Al₂NP in Cm was studied in PET-OMat-S (machine-learned potential) (remark: without LO-TO splitting), where its highest phonon wavenumber at q = 0 (without LO–TO splitting) equals 665 cm⁻¹.
the iron nickel oxide FeNiO₃ in R-3 was studied in CHGNet 0.3.0 (machine-learned potential) (remark: without LO-TO splitting), where its highest phonon wavenumber at q = 0 (without LO–TO splitting) equals 446 cm⁻¹.